r²SCAN predicts that the 121Sb nuclear gamma resonance (NGR) spectrum of La2MgPd4Sb3 (P-4m2) has a site-averaged isomer shift δ_IS (rel. to InSb) of 1.94 mm/s.